DFT results

- CoRuAg14 (space group Cmmm): r2SCAN (remark: another spin order may be lower) magnetic moment 3.43 μB/formula unit